At the DFT-r2SCAN level, Au2La2Pt15 [R-3m] shows an E_above_hull of 35 meV per atom, an E_coh per atom of 5.75 eV atom⁻¹, a DOS at the Fermi level of 0.71 per eV per atom, a γ_band of 31.9 mJ/(mol K²), a ρ of 17.78 g/cm^3 and a formation energy with SOC of -0.470 eV atom⁻¹. At the DFT-r2SCAN level, HfMgS4Sc [Imma] shows an E_above_hull of 39 meV per atom, an E_coh per atom of 5.28 eV atom⁻¹, a DOS at the Fermi level of 0.37 per eV per atom, a γ_band of 6.09 mJ/(mol K²), a ρ of 4.17 g/cm^3 and a formation energy with SOC of -1.863 eV atom⁻¹. According to PBEsol+DMFT, Co4GaNi3 [I4/mmm] (+0.5% isotropic strain within the (001) plane) has a Sommerfeld parameter γ of 116.72 mJ/(mol K²). At the r2SCAN, quasi-harmonic to first order, at constant pressure, with the electrons' part, if any level, Y3Th6N8 [P-31m] shows a constant-pressure heat capacity Cp at 300 K computed with the r2SCAN functional of 386 J/(mol K). According to DFT-r2SCAN, N4TiZr3 [Pm-3m] has an E_above_hull of 63 meV per atom, an E_coh per atom of 7.00 eV atom⁻¹, a DOS at the Fermi level of 0.37 per eV per atom, a γ_band of 7.04 mJ/(mol K²) and a ρ of 6.80 g/cm^3. According to DFT-r2SCAN, AgO4PdRh [Imma] has a Cv (T = 50 K) of 23.8 J/(mol K), a Cv (T = 100 K) of 52.5 J/(mol K), a Cv (T = 200 K) of 103.6 J/(mol K), a Cv (T = 298 K) of 133.0 J/(mol K), a Cv (T = 600 K) of 162.4 J/(mol K) and a Cv (T = 1000 K) of 170.1 J/(mol K). At the DFT-r2SCAN level, Ge2InPt7 [I4/mmm] shows an E_above_hull of 4 meV per atom, an E_coh per atom of 5.43 eV atom⁻¹, a DOS at the Fermi level of 0.34 per eV per atom, a γ_band of 8.1 mJ/(mol K²), a ρ of 16.47 g/cm^3 and a formation energy with SOC of -0.395 eV atom⁻¹. According to r2SCAN+rVV10, tantalum aluminum zirconium barium oxide glass (Al/(Ta+Al+Zr+Ba) = 0.18, Zr/(Ta+Al+Zr+Ba) = 0.18, Ba/(Ta+Al+Zr+Ba) = 0.05) (remark: a learned potential made the glass) has a vibrational entropy S_vib at 300 K of 2.36 k_B per atom and a zero-point energy per atom of 73.1 meV per atom. According to DFT-r2SCAN, Cd2OSe [Cmc21] has a vibrational entropy S_vib at T = 50 K of 26.8 J/(mol K), a vibrational entropy S_vib at T = 100 K of 62.8 J/(mol K), a vibrational entropy S_vib at T = 200 K of 114.4 J/(mol K), a vibrational entropy S_vib at T = 298 K of 149.6 J/(mol K), a vibrational entropy S_vib at T = 600 K of 216.0 J/(mol K) and a vibrational entropy S_vib at T = 1000 K of 266.4 J/(mol K). According to r2SCAN+U, IrNiO6Te [P-31c] has a Cv (T = 50 K) of 21.6 J/(mol K), a Cv (T = 100 K) of 62.1 J/(mol K), a Cv (T = 200 K) of 128.7 J/(mol K), a Cv (T = 298 K) of 167.4 J/(mol K), a Cv (T = 600 K) of 207.0 J/(mol K) and a Cv (T = 1000 K) of 217.8 J/(mol K). According to PBEsol+DMFT, Hf2FeSi [Cmcm] has a Sommerfeld parameter γ of 8.044 mJ/(mol K²). At the DFT-r2SCAN level, InO4V [Pnc2] shows a Cv (T = 50 K) of 15.0 J/(mol K), a Cv (T = 100 K) of 43.2 J/(mol K), a Cv (T = 200 K) of 85.8 J/(mol K), a Cv (T = 298 K) of 110.4 J/(mol K), a Cv (T = 600 K) of 136.8 J/(mol K) and a Cv (T = 1000 K) of 144.6 J/(mol K). According to DFT-r2SCAN, Ca6CuGa5 [Cmmm] has an E_above_hull of 80 meV per atom, an E_coh per atom of 2.95 eV atom⁻¹, a DOS at the Fermi level of 0.56 per eV per atom, a γ_band of 16.0 mJ/(mol K²) and a ρ of 3.77 g/cm^3. According to DFT-r2SCAN, AuCrSe4 [P2/m] has a Cv (T = 50 K) of 48.0 J/(mol K), a Cv (T = 100 K) of 97.8 J/(mol K), a Cv (T = 200 K) of 132.6 J/(mol K), a Cv (T = 298 K) of 141.6 J/(mol K), a Cv (T = 600 K) of 147.6 J/(mol K) and a Cv (T = 1000 K) of 148.8 J/(mol K). At the DFT-r2SCAN level, BHf2InTi [P4/mmm] shows an E_above_hull of 33 meV per atom, an E_coh per atom of 5.66 eV atom⁻¹, a DOS at the Fermi level of 0.15 per eV per atom, a γ_band of 1.75 mJ/(mol K²), a ρ of 9.63 g/cm^3 and a formation energy with SOC of -0.459 eV atom⁻¹. According to DFT-r2SCAN, CaGa2LaZn2 [P-3m1] has an E_above_hull of 9 meV per atom, an E_coh per atom of 3.00 eV atom⁻¹, a DOS at the Fermi level of 0.45 per eV per atom, a γ_band of 6.30 mJ/(mol K²) and a ρ of 5.58 g/cm^3. According to PBEsol+DMFT, CCu2Ti2 [R-3m] (cell parameters taken from Ti2Au2C) has a Sommerfeld parameter γ of 7.075 mJ/(mol K²). At the r2SCAN+rVV10 level, LaSn2Se4 [Cmcm] shows an E_above_hull of 96 meV per atom, an E_coh per atom of 4.20 eV atom⁻¹, a DOS at the Fermi level of 0.46 per eV per atom, a γ_band of 7.63 mJ/(mol K²), a ρ of 6.00 g/cm^3 and a formation energy with SOC of -1.056 eV atom⁻¹. In the lab, Nb (Im-3m) shows a Sommerfeld coefficient of 7.9 mJ/(mol K²) (low-temperature calorimetry). At the PBEsol+DMFT level, Nb [Fddd] shows a Sommerfeld parameter γ of 2.924 mJ/(mol K²). At the DFT-r2SCAN level, Ag6GeF12 [R-3] shows a vibrational entropy S_vib at T = 50 K of 112 J/(mol K), a vibrational entropy S_vib at T = 100 K of 262 J/(mol K), a vibrational entropy S_vib at T = 200 K of 492 J/(mol K), a vibrational entropy S_vib at T = 298 K of 654 J/(mol K), a vibrational entropy S_vib at T = 600 K of 965 J/(mol K) and a vibrational entropy S_vib at T = 1000 K of 1203 J/(mol K). According to r2SCAN, quasi-harmonic to first order, at constant pressure, with the electrons' part, if any, AlCuLi [P3m1] has a constant-pressure heat capacity Cp at 300 K computed with the r2SCAN functional of 67.2 J/(mol K). According to DFT-r2SCAN, CaF11Ta2 [Ibam] has an E_above_hull of 47 meV per atom, an E_coh per atom of 5.56 eV atom⁻¹, a DOS at the Fermi level of 0.06 per eV per atom, a γ_band of 2.1 mJ/(mol K²), a ρ of 5.11 g/cm^3 and a formation energy with SOC of -3.578 eV atom⁻¹. According to DFT-r2SCAN, CrIrNi6 [I4/mmm] has an E_above_hull of 57 meV per atom, an E_coh per atom of 4.82 eV atom⁻¹, a DOS at the Fermi level of 1.28 per eV per atom, a γ_band of 24.08 mJ/(mol K²), a ρ of 10.96 g/cm^3 and a formation energy with SOC of -0.007 eV atom⁻¹. According to DFT-r2SCAN, Hf2Rh2Y [I4/mmm] has an E_above_hull of 84 meV per atom, an E_coh per atom of 6.24 eV atom⁻¹, a DOS at the Fermi level of 0.91 per eV per atom, a γ_band of 10.75 mJ/(mol K²), a ρ of 10.1 g/cm^3 and a formation energy with SOC of -0.703 eV atom⁻¹. At the DFT-r2SCAN level, HfIn2Zr [P4/mmm] shows an E_above_hull of 1 meV per atom, an E_coh per atom of 4.56 eV atom⁻¹, a DOS at the Fermi level of 0.56 per eV per atom, a γ_band of 5.28 mJ/(mol K²), a ρ of 9.58 g/cm^3 and a formation energy with SOC of -0.351 eV atom⁻¹. At the DFT-r2SCAN level, Hf2Li2S6U [C2/m] shows an E_above_hull of 60 meV per atom, an E_coh per atom of 5.29 eV atom⁻¹, a DOS at the Fermi level of 0.33 per eV per atom, a γ_band of 8.6 mJ/(mol K²), a ρ of 5.93 g/cm^3 and a formation energy with SOC of -1.728 eV atom⁻¹. At the DFT-r2SCAN level, Mg2Ni2RhSc5 [P4/mbm] shows an E_above_hull of 20 meV per atom, an E_coh per atom of 4.25 eV atom⁻¹, a DOS at the Fermi level of 0.68 per eV per atom, a γ_band of 15.9 mJ/(mol K²) and a ρ of 4.25 g/cm^3. According to DFT-r2SCAN, AlLa2Mg [Fm-3m] has an E_above_hull of 24 meV per atom, an E_coh per atom of 3.56 eV atom⁻¹, a DOS at the Fermi level of 0.74 per eV per atom, a γ_band of 6.96 mJ/(mol K²) and a ρ of 4.67 g/cm^3. According to DFT-r2SCAN, La3ZnAl2 [P4/mmm] has an E_above_hull of 58 meV per atom, an E_coh per atom of 3.77 eV atom⁻¹, a DOS at the Fermi level of 0.69 per eV per atom, a γ_band of 9.84 mJ/(mol K²) and a ρ of 5.43 g/cm^3. At the DFT-r2SCAN level, AlGeLa3 [C2/m] shows an E_above_hull of 79 meV per atom, an E_coh per atom of 4.42 eV atom⁻¹, a DOS at the Fermi level of 0.50 per eV per atom, a γ_band of 5.85 mJ/(mol K²) and a ρ of 5.62 g/cm^3. At the DFT-r2SCAN level, AuZn3 with 7/24 of the Zn sublattice occupied by Pb (remark: it fails the test of stability) shows a volume change on formation from the elements of 4.71 %, an enthalpy of formation of -0.0750 eV/atom and a formation energy relative to competing phases of 0.0741 eV/atom. At the DFT-r2SCAN level, amorphous Ti55Al27Nb18 (remark: a learned potential made the glass; some cells are partly ordered) shows a DOS at the Fermi level of 0.95 per eV per atom and an unrenormalized Sommerfeld coefficient γ of 2.6 ×10⁻⁴ k_B/K per atom.